DFT results

Li2AuCl [Fm-3m] | DFT-LDA (remark: without LO-TO splitting) | highest-frequency Γ mode without LO–TO splitting: 253 cm⁻¹
SbAsS3 [Pmn2_1] | r²SCAN+D3(BJ) (remark: without LO-TO splitting) | highest-frequency Γ mode without LO–TO splitting: 381 cm⁻¹
rock-salt indium(II) telluride, ε_biax = -1.2% in the (111) plane | HSE06 hybrid DFT (remark: without LO-TO splitting) | highest-frequency Γ mode without LO–TO splitting: 83 cm⁻¹
Au3In [Pm-3m] | r2SCAN meta-GGA (remark: without LO-TO splitting) | highest-frequency Γ mode without LO–TO splitting: 131 cm⁻¹